Calculated properties

Pb$_4$NaKRb$_2$ (Cmcm, orthorhombic) | r²SCAN | average Bader volume of Rb 34.3 Å³ | average Bader volume of K 29.0 Å³ | average Bader volume of Na 11.9 Å³ | average Bader volume of Pb 55.2 Å³
VSnO$_4$ (Cmmm, orthorhombic) | r²SCAN+U | average Bader volume of Sn 9.7 Å³ | average Bader volume of V 7.0 Å³ | average Bader volume of O 12.2 Å³
VRe2Se4 (P1) | r²SCAN | average Bader volume of V 9.4 Å³ | average Bader volume of Re 15.0 Å³ | average Bader volume of Se 27.3 Å³
Rh$_2$Zr$_3$Si$_4$ (C2/m, monoclinic) | r²SCAN | average Bader volume of Zr 14.1 Å³ | average Bader volume of Rh 19.1 Å³ | average Bader volume of Si 16.7 Å³
NaYUS4 (Imma) | r²SCAN+rVV10 | average Bader volume of Na 10.4 Å³ | average Bader volume of Y 14.6 Å³ | average Bader volume of U 20.0 Å³ | average Bader volume of S 35.4 Å³
Ni$_3$CoLa$_2$As$_4$ (P$\bar{4}$m2, tetragonal) | r²SCAN | average Bader volume of La 20.3 Å³ | average Bader volume of Co 13.4 Å³ | average Bader volume of Ni 13.2 Å³ | average Bader volume of As 19.3 Å³
Ba$_5$Ge$_4$ (C2/m, monoclinic) | r²SCAN | average Bader volume of Ba 31.8 Å³ | average Bader volume of Ge 38.6 Å³
Mn₂EuAs₂ (P3̄m1, No. 164) | r²SCAN | average Bader volume of Eu 20.3 Å³ | average Bader volume of Mn 15.0 Å³ | average Bader volume of As 30.4 Å³
CrV$_6$Si (Amm2, orthorhombic) | r²SCAN | average Bader volume of V 11.8 Å³ | average Bader volume of Cr 13.8 Å³ | average Bader volume of Si 17.4 Å³
Ca2Ni4Ge3 (Cmce) | r²SCAN | average Bader volume of Ca 12.5 Å³ | average Bader volume of Ni 14.8 Å³ | average Bader volume of Ge 18.2 Å³
BaPdAuSn2 (P4/nmm) | r²SCAN | average Bader volume of Ba 26.4 Å³ | average Bader volume of Pd 24.6 Å³ | average Bader volume of Au 26.5 Å³ | average Bader volume of Sn 24.5 Å³
MoGaSr$_2$O$_6$ (P2$_1$/c, monoclinic) | r²SCAN+U | average Bader volume of Sr 15.5 Å³ | average Bader volume of Ga 6.7 Å³ | average Bader volume of Mo 9.0 Å³ | average Bader volume of O 12.4 Å³